YFe(AsO4)2 (I-4m2, no. 119) by r²SCAN+U -> cell volume 289.0 Å³, number of atoms in the cell 24
Pd5Pb (R32) by r2SCAN -> cell volume (hexagonal axes, Z = 3) 291.1 Å³
Cs2GaCl5 (I4mm, no. 107) by PBEsol -> cell volume (16 atoms) 532.4 Å³
YbY2Te3 (P-3m1, no. 164) by r²SCAN+rVV10 -> cell volume (6 atoms) 175.1 Å³